Calculated properties

AlPS4 (I-4, tetragonal) (-3% biaxial strain in the (001) plane) was studied in PET-OMAD-S (machine-learned potential), where its energy relative to the unstrained structure equals 2.394 meV per atom and its mean in-plane stress σ∥ (positive = tensile) equals -0.375 GPa.

Within MEAM (force field), Fe5Co2Ni (R3m, rhombohedral) (+3.6% biaxial strain in the (0001) plane, other dimensions held) is found to have an energy relative to the unstrained structure of 38.89 meV per atom and a mean in-plane stress σ∥ (positive = tensile) of 13.70 GPa.

Cr3Si (Pm-3n, cubic) (-3% biaxial strain in the (111) plane) was studied in PET-OMAD-S (machine-learned potential), where its energy relative to the unstrained structure equals 32.63 meV per atom and its mean in-plane stress σ∥ (positive = tensile) equals -16.79 GPa.

Within PET-MAD-S 1.6 (machine-learned potential), YNi2B2 (Fddd, orthorhombic) (-2% uniaxial strain along [001]) (remark: doubtful: it relaxed to a cell whose proportions differ from the given one's by over 8%) is found to have an energy relative to the unstrained structure of 0.217 meV per atom and a σ (uniaxial, tension positive) of -0.300 GPa.